{"formula": "γ-TeO2", "xc": "r2SCAN+rVV10", "crystallographic density Dx [g/cm³]": 5.56, "energy above the lowest-energy combination of other phases [meV atom⁻¹]": 12, "experiment": "TeO2 (paratellurite, P41212): density = 5.9 g/cm³ (single crystal, 293 K)"}
{"formula": "MoMgBa2N4", "sg": "P3121, no. 152", "xc": "GGA-PBEsol", "crystallographic density Dx [g/cm³]": 5.20}